trigonal ordered CrSe₁.₅S₀.₅ (P3m1, #156)
functional: DFT-r2SCAN
Curie-Weiss temperature θ_CW: -950 K

tetragonal Ni₉CoIn₂ (P4/mmm, #123)
functional: MACE-MPA-0 (machine-learned potential)
C44: 102.7 GPa
isotropic Poisson ratio (VRH): 0.301
longitudinal acoustic velocity (polycrystalline average): 5.433 km/s
S-wave velocity of the polycrystalline material: 2.899 km/s
Debye temperature from elastic constants: 417.3 K

2H-VS2 (P63/mmc)
functional: r2SCAN+rVV10
electric field gradient V_zz at V: -5.94 ×10²¹ V/m²
V quadrupolar asymmetry parameter η_Q: 0.00
V quadrupolar coupling constant C_Q (absolute value): 7.47 MHz
maximum vanadium nuclear quadrupole resonance (NQR) frequency: 1.60 MHz
electric field gradient V_zz at S: -5.15 ×10²¹ V/m²
S quadrupolar asymmetry parameter η_Q: 0.00

rhombohedral Cu₄AgPt₂Ru (R-3m, #166), +1% biaxial strain parallel to (11-20)
functional: DFT-PBEsol
electronic DOS in a window of about ±0.2 eV centered on the Fermi energy: 0.745 states/eV per atom
spin polarisation near the Fermi level: -22.76 %
maximum local spin moment: 1.318 Bohr magnetons
E_strained − E_unstrained: 2.330 meV atom⁻¹
⟨σ_∥⟩ (tension positive): 3.162 GPa

monoclinic BeTlRbBr₄ (P2₁/m, #11)
functional: r2SCAN+rVV10
m_h* along b: 1.5 m_0
m_h* at 3° from [101]: 1.9 m_0
valence-band hole effective mass at an angle of 20° to a: 6.1 m_0

cubic aluminum antimonide (F-43m, #216), Sb 3d, reference: antimony, in space group 166
functional: DFT-r2SCAN
core-level binding energy referenced to the VBM: 527.35 eV
core-level binding energy shift: -0.85 eV
ΔBE (initial-state contribution): -1.41 eV
relaxation contribution to the binding energy shift: 0.56 eV

triclinic InI₂Br (P1, #1)
functional: r2SCAN+rVV10
layer thickness z_max − z_min from atomic coordinates: 3.45 Å
interlayer spacing in the crystal: 6.72 Å
shortest interlayer contact: 4.05 Å

cubic Zr₃Mg₃N (Fd-3m, #227)
functional: DFT-r2SCAN
stiffness coefficient c11: 182 GPa
stiffness coefficient c12: 53.4 GPa
stiffness coefficient c44: 49.8 GPa

tetragonal ZnPtSr (P4/nmm, #129)
functional: PET-MAD-S 1.6 (machine-learned potential)
bulk modulus K: 56 GPa

hexagonal GaW₂HfC₂ (P6₃/mmc, #194)
functional: DFT-r2SCAN
E_f: -0.35 eV/atom

tetragonal AlMn₆Ge (P4/mmm, #123)
functional: DFT-PBEsol
plasma frequency of the majority-spin carriers: 2.1 eV
majority-spin electronic density of states N_↑(E_F): 0.48 per eV per atom
majority-spin electron–phonon coupling constant λ: 0.53
spin-resolved λ_tr for the majority channel: 0.58
Drude plasma energy ħω_p in the minority-spin channel: 2.3 eV
minority-spin electronic density of states N_↓(E_F): 0.60 per eV per atom

monoclinic MnCoCdLi₃Rb₃Se₆ (C2/m, #12)
functional: r2SCAN+rVV10
shear modulus: 17 GPa
Young's modulus: 41 GPa

tetragonal beryllium sulfide (P4₂/mnm, #136), +3% biaxial strain parallel to (001)
functional: DFT-r2SCAN
lowest zone-centre optic mode frequency (negative when imaginary): 90.17 1/cm
κ_l,avg (300 K): 49.56 W/m-K
300 K lattice thermal conductivity (LTC) transverse to the c axis: 39.12 W/m-K
phonon thermal conductivity along the c-axis at 300 K: 70.45 W/m-K
lattice thermal conductivity (κ_xx + κ_yy + κ_zz)/3 at 300 K with one isotope per element: 51.30 W/m-K

Ga4Sb3As (P-43m), Ga vacancy, in the growth that favours it most
functional: r2SCAN+rVV10 with HSE06 band edges
remark: further charges may be stable
energy of formation for net charge +1 with the electron chemical potential at the VBM: 2.60 eV
energy of formation for net charge 0 with the electron chemical potential at the VBM: 2.45 eV
energy of formation for net charge -1 with the electron chemical potential at the VBM: 2.47 eV
energy of formation for net charge -2 with the electron chemical potential at the VBM: 2.68 eV
energy of formation for net charge -3 with the electron chemical potential at the VBM: 3.20 eV

orthorhombic AlAuTi (Immm, #71)
functional: DFT-HSE06
remark: doubtful: it includes the strain energy of another functional's geometry
total-energy difference E − E_F-43m: -19.78 meV atom⁻¹

BiCrO3 (P21/c)
functional: r2SCAN+U
energy above the convex hull: 42 meV atom⁻¹
mass density: 8.19 g/cm³
DFT+SOC formation energy: -1.749 eV/atom
measured: BiCrO3 (perovskite, C2/c): density = 8.715 g/cm³ (from unit-cell volume)

Zr6CON2 (R3)
functional: DFT-r2SCAN
real part of the relative permittivity at 633 nm: 1.2
ε_2 at 633 nm: 14

rhombohedral Cu₃K₃As₂ (R-3m, #166)
functional: DFT-r2SCAN
electric field gradient V_zz at Cu: -8.67 ×10²¹ V/m²
Cu quadrupolar asymmetry parameter η_Q: 0.14
Cu quadrupolar coupling constant C_Q (absolute value): 46.1 MHz
maximum copper nuclear quadrupole resonance (NQR) frequency: 23.1 MHz
electric field gradient V_zz at As: 0.56 ×10²¹ V/m²
As quadrupolar asymmetry parameter η_Q: 0.00

tetragonal mercury(II) molybdate (I4₁/a, #88)
functional: DFT-HSE06
calculated E_g^dir: 3.18 eV

Ba2SrGa2 (Immm)
functional: DFT-r2SCAN
NN Ga–Ga separation: 2.53 Å
NN Ba–Ga separation: 3.46 Å
NN Sr–Ga separation: 3.71 Å

Tl2CuCdCl6 (I4/m)
functional: r2SCAN+U+rVV10
net magnetic moment μ: 0.00 μ_B/atom

FeGa2Se2S2 (C2)
functional: DFT-r2SCAN
number of 3d electrons per iron atom in filled states: 6.4
band center ε_3d − E_VBM of occupied Fe states: -3.11 eV
number of 4s electrons per gallium atom in filled states: 1.0
band center ε_4s − E_VBM of occupied Ga states: -8.16 eV
number of 4p electrons per gallium atom in filled states: 1.7
number of 4p electrons per selenium atom in filled states: 4.6

orthorhombic Ir₃Ru₂La₂B₄ (Fmmm, #69)
functional: DFT-r2SCAN
calculated E_g (with SOC): 0.00 eV

tetragonal ScGdSi (I4/mmm, #139), +3% biaxial strain parallel to (001)
functional: DFT-r2SCAN
net magnetic moment μ: 2.69 μ_B/atom